First-principles data

Within r²SCAN, CuFeSiO4 (Pnma, #62) (remark: another spin order may be lower) is found to have a net magnetic moment of 5.00 μB/formula unit.
Within r²SCAN, intermetallic Hf2CoAl3 (R-3m, #166) is found to have a total magnetic moment of 0.00 μB per formula unit.